First-principles data

1. Eu4OBr6 (space group P63mc), 151Eu Mössbauer spectrum: r²SCAN+rVV10 ⟨δ⟩ relative to EuF3 -13.7 mm/s